At the PET-OMat-S (machine-learned potential) level, SrCaAu4Sn4 in P4mm shows a volume of the unit cell of 256.4 Å³ and a number of formula units Z of 1.
According to GGA-PBE, palladium has a volume of the unit cell of 61.87 Å³ and a number of atoms in the cell of 4.
According to PET-OMAD-S (machine-learned potential), monoclinic CdZn2SSe2 in Cm, no. 8 has a conventional cell volume (Z = 2) of 275.6 Å³ and a volume per atom of 22.97 Å³.
According to GGA-PBEsol, triclinic Al3GaO4 in P1, no. 1 has a volume of the conventional unit cell of 119.0 Å³ and a number of atoms in the cell of 8.